We ran TPSS on Ba2MgCu (R3m) (remark: doubtful: it includes the strain energy of another functional's geometry) and found that its E_f is 0.05 eV per atom.